First-principles data

Compound & Space group & Method & Result \\
\hline
Ce$_{5}$Ga$_{3}$ & I4/mcm & r2SCAN & saturation magnetic polarisation J$_{s}$ 0.35 T \\
RbNa$_{2}$(CO$_{3}$)$_{2}$ & C2/m & r2SCAN & saturation magnetic polarisation J$_{s}$ 0.072 T; spin polarisation P(E$_{F}$) -100 % \\
Ce3Y2PuS6 & C2/m & r2SCAN & saturation magnetic polarisation J$_{s}$ 0.095 T; spin polarisation P(E$_{F}$) 13 % \\
Gd4Ru6O19 & I23 & r2SCAN & saturation magnetic polarisation J$_{s}$ 1.24 T; spin polarisation P(E$_{F}$) -100 % \\
FrAm$_{2}$F$_{8}$ & C2/m & r2SCAN & saturation magnetic polarisation J$_{s}$ 0.70 T; spin polarisation P(E$_{F}$) 100 % \\
Rb$_{6}$PuO$_{6}$ & R-3 & r2SCAN & saturation magnetic polarisation J$_{s}$ 0.083 T \\
La$_{2}$NiSi & R3m & r2SCAN & saturation magnetic polarisation J$_{s}$ 0.003 T; spin polarisation P(E$_{F}$) 36 % \\
Mn$_{3}$NpO$_{6}$F$_{2}$ & C2/m & r2SCAN+U & saturation magnetic polarisation J$_{s}$ 1.10 T \\
Zr$_{2}$VMn$_{3}$ & P6$_{3}$/mmc & r2SCAN & saturation magnetic polarisation J$_{s}$ 0.47 T; spin polarisation P(E$_{F}$) 22 % \\
FrCoVF$_{6}$ & C2/m & r2SCAN+U & saturation magnetic polarisation J$_{s}$ 0.081 T \\
Ba2CaCu2MoO8 & P4/mmm & r2SCAN+U & saturation magnetic polarisation J$_{s}$ 0.002 T; spin polarisation P(E$_{F}$) 1 % \\
Tl3U3SnS8 & R-3m & r2SCAN+rVV10 & saturation magnetic polarisation J$_{s}$ 0.19 T; spin polarisation P(E$_{F}$) 100 % \\
Cs$_{3}$U$_{2}$NpSe$_{6}$ & C2/m & r2SCAN+rVV10 & saturation magnetic polarisation J$_{s}$ 0.29 T; spin polarisation P(E$_{F}$) 100 % \\
AuCrSnSe$_{3}$ & Cmcm & r2SCAN & saturation magnetic polarisation J$_{s}$ 0.25 T; spin polarisation P(E$_{F}$) 74 % \\
LiNpO$_{2}$(PO$_{4}$) & P-1 & r2SCAN+U & saturation magnetic polarisation J$_{s}$ 0.097 T \\
Y$_{10}$PdAl$_{3}$ & P6$_{3}$/mmc & r2SCAN & saturation magnetic polarisation J$_{s}$ 0.068 T; spin polarisation P(E$_{F}$) 9 % \\
Mg$_{3}$Cr$_{3}$O$_{8}$ & R-3m & r2SCAN+U & saturation magnetic polarisation J$_{s}$ 0.64 T; spin polarisation P(E$_{F}$) 100 % \\
Cs2PdAs & Cmcm & r2SCAN+rVV10 & saturation magnetic polarisation J$_{s}$ 0.049 T; spin polarisation P(E$_{F}$) -42 % \\
La2CoRhO6 & P21/c & r2SCAN+U & saturation magnetic polarisation J$_{s}$ 0.38 T \\
LaScIn & P4/nmm & r2SCAN & saturation magnetic polarisation J$_{s}$ 0.14 T; spin polarisation P(E$_{F}$) 79 % \\
RbPuMo2O8 & P-3m1 & r2SCAN+U & saturation magnetic polarisation J$_{s}$ 0.24 T \\
RbPuF6 & R-3 & r2SCAN & saturation magnetic polarisation J$_{s}$ 0.26 T \\
Na$_{2}$PbRhF$_{8}$ & P2/m & r2SCAN & saturation magnetic polarisation J$_{s}$ 0.065 T \\
K3FeV2O8 & P-3m1 & r2SCAN+U & saturation magnetic polarisation J$_{s}$ 0.29 T \\
Co6AlGe & P4/mmm & r2SCAN & saturation magnetic polarisation J$_{s}$ 1.18 T; spin polarisation P(E$_{F}$) -15 % \\
CeWO$_{4}$Br & Pc & r2SCAN+U & saturation magnetic polarisation J$_{s}$ 0.10 T \\
Sr$_{10}$RhRu$_{4}$O$_{20}$ & I4/m & r2SCAN & saturation magnetic polarisation J$_{s}$ 0.22 T; spin polarisation P(E$_{F}$) -71 % \\
Ba$_{2}$ZnPuS$_{5}$ & Cmc2$_{1}$ & r2SCAN+rVV10 & saturation magnetic polarisation J$_{s}$ 0.20 T \\
TaV$_{2}$O$_{6}$ & P4$_{2}$/mnm & r2SCAN & saturation magnetic polarisation J$_{s}$ 0.37 T; spin polarisation P(E$_{F}$) 100 % \\
Fe$_{3}$Sn$_{2}$Ge & P6/mmm & r2SCAN & saturation magnetic polarisation J$_{s}$ 0.80 T; spin polarisation P(E$_{F}$) 15 % \\
K2NbBr2Cl4 & C2/m & r2SCAN+rVV10 & saturation magnetic polarisation J$_{s}$ 0.046 T \\
VP$_{5}$O$_{15}$ & Pc & r2SCAN+rVV10 & saturation magnetic polarisation J$_{s}$ 0.088 T \\